r²SCAN + SOC predicts that electrons in Cu2HgSnTe2S2 [Fmm2] (remark: The undoped crystal's own electrons and holes change the coefficient by 10 μV/K or more up to 10¹⁹ per cm³ at 300 K, up to 10²⁰ at 600 K and up to 10²⁰ at 900 K, and the second set's often at heavier doping and lower temperature too. Those values, of which some even have their sign reversed, hang on the overlap, and on giving electrons and holes the same relaxation time. r2SCAN can close a real gap. HSE06 gives these bands a gap of 0.23 eV) has a largest ratio of power factor to scattering time at 300 K of 1.9 ×10¹⁰ W/(m K² s), a largest ratio of power factor to scattering time at 600 K of 6.9 ×10¹⁰ W/(m K² s) and a largest ratio of power factor to scattering time at 900 K of 14 ×10¹⁰ W/(m K² s).
r²SCAN + SOC predicts that electrons in CuPtAsS2 [Cmc21] (remark: The undoped crystal's own electrons and holes change the coefficient by 10 μV/K or more up to 10²⁰ per cm³ at 300 K, up to 10²⁰ at 600 K and up to 10²¹ at 900 K, and the second set's often at heavier doping and lower temperature too. Those values hang on the overlap, and on giving electrons and holes the same relaxation time. r2SCAN can close a real gap. HSE06 gives these bands a gap of 0.43 eV) has a largest ratio of power factor to scattering time at 300 K of 12 ×10¹⁰ W/(m K² s), a largest ratio of power factor to scattering time at 600 K of 32 ×10¹⁰ W/(m K² s) and a largest ratio of power factor to scattering time at 900 K of 46 ×10¹⁰ W/(m K² s).
r²SCAN + SOC predicts that holes in NaDySe2 [R-3m] has a highest power factor normalised by the relaxation time at 300 K with a Seebeck coefficient of magnitude no less than 100 microvolts per K of 6.5 ×10¹⁰ W/(m K² s).
r²SCAN + SOC predicts that electrons in CaAlH5 [P21/c] has a largest ratio of power factor to scattering time at 300 K of 3.7 ×10¹⁰ W/(m K² s), a largest ratio of power factor to scattering time at 600 K of 10 ×10¹⁰ W/(m K² s) and a largest ratio of power factor to scattering time at 900 K of 16 ×10¹⁰ W/(m K² s).
HSE06 + SOC gives electrons in LiBa4CuO4(CO3)2 [I-42m] a largest ratio of power factor to scattering time at 300 K of 7.6 ×10¹⁰ W/(m K² s), a largest ratio of power factor to scattering time at 600 K of 14 ×10¹⁰ W/(m K² s) and a largest ratio of power factor to scattering time at 900 K of 18 ×10¹⁰ W/(m K² s).
r²SCAN + SOC gives holes in ZnSb2O4 [P42/mbc] a largest ratio of power factor to scattering time at 300 K of 20 ×10¹⁰ W/(m K² s), a largest ratio of power factor to scattering time at 600 K of 39 ×10¹⁰ W/(m K² s) and a largest ratio of power factor to scattering time at 900 K of 44 ×10¹⁰ W/(m K² s).
r²SCAN + SOC gives electrons in Ba2TeSe [R-3m] a largest ratio of power factor to scattering time at 300 K of 10 ×10¹⁰ W/(m K² s), a largest ratio of power factor to scattering time at 600 K of 29 ×10¹⁰ W/(m K² s) and a largest ratio of power factor to scattering time at 900 K of 52 ×10¹⁰ W/(m K² s).
HSE06 + SOC gives electrons in LuOI [P4/nmm] a largest ratio of power factor to scattering time at 300 K of 14 ×10¹⁰ W/(m K² s), a largest ratio of power factor to scattering time at 600 K of 30 ×10¹⁰ W/(m K² s) and a largest ratio of power factor to scattering time at 900 K of 49 ×10¹⁰ W/(m K² s).
HSE06 + SOC predicts that holes in Ba2Cu2HfSe5 [C2/m] has a highest power factor normalised by the relaxation time at 300 K with a Seebeck coefficient of magnitude no less than 100 microvolts per K of 2.9 ×10¹⁰ W/(m K² s).
r²SCAN + SOC gives electrons in Ba2HfSnO6 [Fm-3m] a largest ratio of power factor to scattering time at 300 K of 9.2 ×10¹⁰ W/(m K² s), a largest ratio of power factor to scattering time at 600 K of 28 ×10¹⁰ W/(m K² s) and a largest ratio of power factor to scattering time at 900 K of 49 ×10¹⁰ W/(m K² s).
r²SCAN + SOC gives holes in hexagonal antiperovskite Ba3SbN [P63/mmc] (remark: The undoped crystal's own electrons and holes change the coefficient by 10 μV/K or more up to 10¹⁸ per cm³ at 900 K, and the second set's often at heavier doping and lower temperature too. Those values hang on the gap, and on giving electrons and holes the same relaxation time. r2SCAN usually makes a gap too narrow. HSE06 gives these bands a gap of 1.30 eV) a highest power factor normalised by the relaxation time at 300 K with a Seebeck coefficient of magnitude no less than 100 microvolts per K of 2.3 ×10¹⁰ W/(m K² s) and a highest power factor normalised by the relaxation time at 600 K with a Seebeck coefficient of magnitude no less than 100 microvolts per K of 9.4 ×10¹⁰ W/(m K² s).
r²SCAN + SOC gives electrons in NaSb [P21/c] (remark: The undoped crystal's own electrons and holes change the coefficient by 10 μV/K or more up to 10¹⁸ per cm³ at 600 K and up to 10¹⁹ at 900 K, and the second set's often at heavier doping and lower temperature too. Those values hang on the gap, and on giving electrons and holes the same relaxation time. r2SCAN usually makes a gap too narrow. HSE06 gives these bands a gap of 0.89 eV) a highest power factor normalised by the relaxation time at 300 K with a Seebeck coefficient of magnitude no less than 100 microvolts per K of 5.0 ×10¹⁰ W/(m K² s).
r²SCAN + SOC gives holes in TlBiTe2 [R-3m] (remark: The undoped crystal's own electrons and holes change the coefficient by 10 μV/K or more up to 10¹⁹ per cm³ at 300 K, up to 10¹⁹ at 600 K and up to 10²⁰ at 900 K, and the second set's often at heavier doping and lower temperature too. Those values, of which some even have their sign reversed, hang on the gap, and on giving electrons and holes the same relaxation time. r2SCAN usually makes a gap too narrow. HSE06 gives these bands a gap of 0.05 eV) a highest power factor normalised by the relaxation time at 300 K with a Seebeck coefficient of magnitude no less than 100 microvolts per K of 8.7 ×10¹⁰ W/(m K² s) and a highest power factor normalised by the relaxation time at 600 K with a Seebeck coefficient of magnitude no less than 100 microvolts per K of 40 ×10¹⁰ W/(m K² s).
r²SCAN + SOC predicts that electrons in TlTbTe2 [R-3m] (remark: The undoped crystal's own electrons and holes change the coefficient by 10 μV/K or more up to 10¹⁸ per cm³ at 600 K and up to 10¹⁹ at 900 K, and the second set's often at heavier doping and lower temperature too. Those values hang on the gap, and on giving electrons and holes the same relaxation time. r2SCAN usually makes a gap too narrow. In the DFT code and without spin-orbit coupling, HSE06 gives these bands a gap of 0.94 eV) has a largest ratio of power factor to scattering time at 300 K of 28 ×10¹⁰ W/(m K² s), a largest ratio of power factor to scattering time at 600 K of 54 ×10¹⁰ W/(m K² s) and a largest ratio of power factor to scattering time at 900 K of 75 ×10¹⁰ W/(m K² s).
r²SCAN + SOC gives electrons in MgSn(SO4)2 [C2/m] a largest ratio of power factor to scattering time at 300 K of 11 ×10¹⁰ W/(m K² s), a largest ratio of power factor to scattering time at 600 K of 19 ×10¹⁰ W/(m K² s) and a largest ratio of power factor to scattering time at 900 K of 19 ×10¹⁰ W/(m K² s).
HSE06 + SOC predicts that holes in alpha-CaAlF5 (remark: The holes are so heavy that they may hop rather than move in bands, which the calculation assumes) has a largest ratio of power factor to scattering time at 300 K of 9.7 ×10¹⁰ W/(m K² s), a largest ratio of power factor to scattering time at 600 K of 12 ×10¹⁰ W/(m K² s) and a largest ratio of power factor to scattering time at 900 K of 13 ×10¹⁰ W/(m K² s).